| formula | symmetry | method | distance to the convex hull [meV atom⁻¹] | cohesive energy per atom [eV atom⁻¹] | Fermi-level density of states [per eV per atom] | bare linear specific-heat coefficient γ_b [mJ/(mol K²)] | density [g/cm^3] | ΔE_f with SOC [eV atom⁻¹] |
|---|---|---|---|---|---|---|---|---|
| Ta3NbGa2B2 | P3m1, trigonal | r2SCAN | 102 | 6.59 | 0.22 | 4.08 | 11.09 | -0.546 |